r2SCAN meta-GGA predicts that Pd15PtCu4 (space group #123) has a magnetic moment on the platinum atom of 0.34 Bohr magnetons. r2SCAN meta-GGA predicts that AgAlSi2O6 (space group #15) has a principal component of the electric field gradient at the silver site of -14.2 ×10²¹ V/m², a η_Q(Ag) of 0.81, a principal component of the electric field gradient at the aluminum site of -1.83 ×10²¹ V/m², a η_Q(Al) of 0.73, a magnitude of C_Q(Al) of 6.47 MHz and a highest pure quadrupole resonance frequency of aluminum of 1.79 MHz. r²SCAN+rVV10 gives Tl2PbHgBr4 (space group #12) a cell volume per atom of 33 Å3/atom. a dielectric-dependent hybrid + spin-orbit coupling gives LaAlxIn1−xO3 (x = 0.25)/CaHfO3 (substrate: CaHfO3(001)) a valence-band edge of LaAl0.25In0.75O3 above that of CaHfO3 of 0.754 eV, a calculated energy gap of LaAl0.25In0.75O3 of 5.331 eV and a calculated energy gap of CaHfO3 of 6.698 eV. r2SCAN meta-GGA predicts that Cu2TiS3 (space group #36) has a r2SCAN E_g w/o SOC of 0.30 eV. r²SCAN with HSE06 band edges gives neodymium replacing tin in SnS2 (space group #227) (under the most favorable growth conditions for the defect) (remark: further charges may be stable) a formation energy in the +1 charge state with the Fermi level at the valence band maximum of 1.85 eV and a formation energy in the -1 charge state with the Fermi level at the valence band maximum of 2.86 eV. r2SCAN meta-GGA predicts that AlF3 (space group #204) (600 K) has a phonon frequency below which 50% of the heat is carried of 193 cm-1 and a phonon frequency below which 90% of the heat is carried of 480 cm-1. HSE06 hybrid DFT predicts that CrTeI (space group #59) has a calculated bandgap of 0.0 eV. r²SCAN with HSE06 band edges predicts that a film of CoZn on HfO2 (remark: a learned potential made the glass; doubtful) has a p-type Schottky barrier of 4.05 eV. r2SCAN meta-GGA gives Hf2Al5Si (101) (space group #115) a surface energy per unit area of 1.7 J/m². AM05 gives CsCl-type FeSi a cell volume per atom of 10 Å3/atom. GFN1-xTB (tight binding) predicts that ordered W0.75Mo0.25Se2 (space group #187) (-1.2% (0001) biaxial strain) (remark: doubtful: it relaxed to a cell whose proportions differ from the given one's by over 8%; without LO-TO splitting) has a highest phonon wavenumber at q = 0 (without LO–TO splitting) of 314 cm-1.